{"formula": "LiGaAlSnSb", "sg": "R3m, rhombohedral", "xc": "r2SCAN+rVV10", "magnetic moment per atom [μ_B/atom]": 0.00}
{"formula": "Zr4TiNi", "sg": "P4/mcc", "xc": "DFT (r2SCAN)", "magnetic moment per atom [μ_B/atom]": 0.18}
{"formula": "Li2La3In4", "sg": "C2/m", "xc": "DFT (r2SCAN)", "magnetic moment per atom [μ_B/atom]": 0.00}
{"formula": "Ba-Ca-Rh compound Ba2CaRh", "sg": "Immm, orthorhombic", "xc": "r2SCAN+rVV10", "magnetic moment per atom [μ_B/atom]": 0.07}
{"formula": "Sn2MoSiO6", "sg": "R3, rhombohedral", "xc": "DFT-LDA", "magnetic moment per atom [μ_B/atom]": 0.20}
{"formula": "BaRu2Xe5F22", "sg": "Fmmm, orthorhombic", "xc": "DFT (r2SCAN)", "magnetic moment per atom [μ_B/atom]": 0.20}
{"formula": "Cr3SnS8 (chromium tin sulfide)", "sg": "R-3m, rhombohedral", "xc": "DFT (r2SCAN)", "remark": "the magnetic order is undecided", "magnetic moment per atom [μ_B/atom]": 0.52}
{"formula": "NaVWI6 (sodium vanadium tungsten iodide)", "sg": "P42/m, tetragonal", "xc": "r2SCAN+U+rVV10", "magnetic moment per atom [μ_B/atom]": 0.00}
{"formula": "CrPtS2 (chromium platinum sulfide)", "sg": "R-3m, rhombohedral", "xc": "DFT (PBEsol)", "magnetic moment per atom [μ_B/atom]": 0.15}
{"formula": "PaV3O6 (protactinium vanadium oxide)", "sg": "R3, rhombohedral", "xc": "r2SCAN+U", "magnetic moment per atom [μ_B/atom]": 0.20}
{"formula": "Mg4Mn4Si3Ge", "sg": "I4mm, tetragonal", "case": "+1.5% uniaxial strain along [110], other dimensions held", "xc": "DFT (PBEsol)", "remark": "not the ground state", "magnetic moment per atom [μ_B/atom]": 0.57}
{"formula": "K2AgVCl6 (potassium silver vanadium chloride)", "sg": "P-3m1, trigonal", "case": "(10-10) surface, 11.9 Å film", "xc": "hybrid DFT (HSE06)", "magnetic moment per atom [μ_B/atom]": 0.20}
{"formula": "RbCrOsO6", "sg": "P312", "xc": "DFT (r2SCAN)", "magnetic moment per atom [μ_B/atom]": 0.00}
{"formula": "YMnO2(BO3)", "sg": "P3c1, trigonal", "xc": "r2SCAN+U", "remark": "the magnetic order is undecided", "magnetic moment per atom [μ_B/atom]": 0.00}
{"formula": "Sc-Hf-Co compound ScHfCo10", "sg": "Pmmm, orthorhombic", "xc": "DFT (r2SCAN)", "magnetic moment per atom [μ_B/atom]": 1.28}
{"formula": "Mn-Fe compound MnFe3", "sg": "Pm-3n, cubic", "xc": "LAK", "magnetic moment per atom [μ_B/atom]": 2.86}
{"formula": "Co-Pt-Cu-Al compound CoPtCuAl5", "sg": "P4mm, tetragonal", "xc": "DFT (PBEsol)", "magnetic moment per atom [μ_B/atom]": 0.02}
{"formula": "AlSiTe", "sg": "R-3m, rhombohedral", "xc": "r2SCAN+D4", "magnetic moment per atom [μ_B/atom]": 0.00}
{"formula": "orthorhombic divanadium carbide", "xc": "DFT (r2SCAN)", "magnetic moment per atom [μ_B/atom]": 0.00}
{"formula": "Sr2Mn3Bi2O2 (strontium manganese bismuth oxide)", "sg": "I4/mmm, tetragonal", "xc": "DFT (r2SCAN)", "magnetic moment per atom [μ_B/atom]": 0.00}
{"formula": "Sc-Hf-Ti-Al compound ScHf15Ti16Al16", "sg": "P-3m1, trigonal", "xc": "DFT (r2SCAN)", "remark": "the magnetic order is undecided", "magnetic moment per atom [μ_B/atom]": 0.00}
{"formula": "BaCr2GaO8 (barium chromium gallium oxide)", "sg": "P-3, trigonal", "case": "spins ferromagnetic", "xc": "DFT (r2SCAN)", "magnetic moment per atom [μ_B/atom]": 0.08}
{"formula": "Ti-Nb-Zn compound Ti9NbZn2", "sg": "P4/mmm, tetragonal", "xc": "DFT (r2SCAN)", "magnetic moment per atom [μ_B/atom]": 0.00}
{"formula": "MgTaO (magnesium tantalum oxide)", "sg": "P21/m, monoclinic", "xc": "DFT (r2SCAN)", "magnetic moment per atom [μ_B/atom]": 0.00}
{"formula": "MnTi(BO3)2", "sg": "R-3, rhombohedral", "xc": "r2SCAN+U", "magnetic moment per atom [μ_B/atom]": 0.00}
{"formula": "Ca2GaSi3 (calcium gallium silicide)", "sg": "Imm2, orthorhombic", "xc": "DFT (r2SCAN)", "magnetic moment per atom [μ_B/atom]": 0.00}
{"formula": "HgCdO2 (mercury cadmium oxide)", "sg": "C2/m, monoclinic", "xc": "DFT (r2SCAN)", "magnetic moment per atom [μ_B/atom]": 0.00}
{"formula": "In3AlP4", "sg": "I-42m", "xc": "hybrid DFT (HSE06)", "magnetic moment per atom [μ_B/atom]": 0.00}
{"formula": "BaCuGeO", "sg": "I4/mmm, tetragonal", "xc": "r2SCAN+rVV10", "magnetic moment per atom [μ_B/atom]": 0.00}
{"formula": "Y2Au3Al5", "sg": "Cmc21", "xc": "DFT (r2SCAN)", "magnetic moment per atom [μ_B/atom]": 0.00}
{"formula": "IrCo3", "sg": "P-6m2", "case": "(11-20) surface, 3.9 Å film", "xc": "DFT (PBEsol)", "magnetic moment per atom [μ_B/atom]": 1.40}
{"formula": "RuSe (ruthenium selenide)", "sg": "P63/mmc, hexagonal", "xc": "DFT (r2SCAN)", "magnetic moment per atom [μ_B/atom]": 0.00}